crystal & space group & functional & p type limit above valence band [eV] & n type limit below conduction band [eV] \\
\hline
O3 Pb1 Te1 & P4_1 & r2SCAN with HSE06 band edges & 1.44 & 0.85 \\
Bi4Se3S3 & Pmc21 & r2SCAN+rVV10 with HSE06 band edges & 0.41 & 0.11 \\